formula; space group; functional; first moment of the normalized iron partial phonon density of states [1/cm]; first moment of the normalized boron partial phonon density of states [1/cm]; first moment of the normalized oxygen partial phonon density of states [1/cm]
calcite-type iron(III) borate; R-3c; r²SCAN+U; 243; 886; 524